DFT results

monoclinic Ba6Sb2PCl3 [C2/m, No. 12] by r²SCAN+rVV10 => principal EFG component V_zz at the Sb site 6.48 ×10²¹ V/m², quadrupole asymmetry parameter for antimony 0.03, Sb quadrupolar coupling magnitude 85.1 MHz, highest pure quadrupole resonance frequency of antimony 25.5 MHz, principal EFG component V_zz at the P site 1.39 ×10²¹ V/m², quadrupole asymmetry parameter for phosphorus 0.16
monoclinic CoTa2S6 [C2/m, No. 12] by r²SCAN+rVV10 => second-order elastic constant C44 26.1 GPa, second-order elastic constant C55 16.3 GPa, second-order elastic constant C66 9.9 GPa, second-order elastic constant C15 5.0 GPa, second-order elastic constant C25 1.6 GPa, second-order elastic constant C35 17.4 GPa
hexagonal CaSn2P2 [P63/mmc, No. 194] by r²SCAN+rVV10 => single-layer ionisation potential 4.92 eV, 1L electron affinity 3.50 eV, layer thickness d (between outermost atomic centres) 6.48 angstrom, layer strain upon isolation from the bulk 0.0 %, layer-to-layer distance in the crystal 10.78 angstrom, minimum interlayer atom–atom distance 4.30 angstrom
rhombohedral SrCa3Ni13 [R3m, No. 160] by r2SCAN (remark: the magnetic order is undecided) => highest magnetic moment on any atom 0.65 Bohr magnetons, abs(P(E_F)) 58 %, energy change from FM to the most stable non-FM ordering 2 meV per magnetic atom
hexagonal Hf2ZnN [P63/mmc, No. 194], under 3 GPa pressure by r2SCAN => ΔV/V -1.868 %
rhombohedral Sc3IrO [R-3c, No. 167] by r2SCAN => B_0 133 GPa
tetragonal NpOS [P4/nmm, No. 129] by r2SCAN => absorptive part of the interband relative permittivity at 3 eV 6.6, absorptive part of the interband relative permittivity at 5 eV 4.1
monoclinic RbBiMnTe3 [P21/m, No. 11] by r²SCAN+rVV10 => m_h* along b 0.52 m₀, m_h at 9° to the (100) plane normal 2.5 m₀, valence-band hole effective mass at an angle of 9° to c 6.1 m₀
rhombohedral Cs3La3PuO8 [R-3m, No. 166] by r²SCAN+U => average Bader volume of Cs 33.6 Å³, average Bader volume of La 20.0 Å³, average Bader volume of Pu 16.9 Å³, average Bader volume of O 17.4 Å³
Ca5(PO4)3Cl [P63/m] by r2SCAN => P 3p PDOS per atom integrated over occupied states 1.0, phosphorus 3p band centre (filled states only, valence band top at zero) -4.70 eV, O 2p PDOS per atom integrated over occupied states 5.2, oxygen 2p band centre (filled states only, valence band top at zero) -2.38 eV, Cl 3p PDOS per atom integrated over occupied states 5.8, chlorine 3p band centre (filled states only, valence band top at zero) -1.83 eV
orthorhombic BaNiC2 [Amm2, No. 38], 600 K by r2SCAN => median free path of the heat carriers 22 nm, median v_g (heat carriers) 2.7 km s⁻¹, median τ of heat-carrying phonons 7.9 ps
orthorhombic LaAl2N3 [Cmc21, No. 36] by r2SCAN => net spin moment 0.00 Bohr magnetons per atom
trigonal BaCa2As2 [P-3m1, No. 164] by PET-MAD-S 1.6+D3(BJ) (machine-learned potential) => V/N 32.3 A^3/atom
Pt3WO6 [R-3] by r2SCAN => crystallographic density D_x 12.24 g/cc, energy relative to the most stable decomposition products 253 meV atom⁻¹, cohesive energy 5.18 eV atom⁻¹
cubic PrPt2 (111)/trigonal Ta2N (0001) by r²SCAN+rVV10 => interfacial work of separation 3.94 J m-2, shortest nearest-neighbor distance across the interface 2.70 angstrom, contact potential -0.800 eV
monoclinic ZrSnSe4 [P21/m, No. 11], freestanding sheet, 2-layer slab by PET-OMAD-S+D3(BJ) (machine-learned potential) => cleaving energy 0.67 J m-2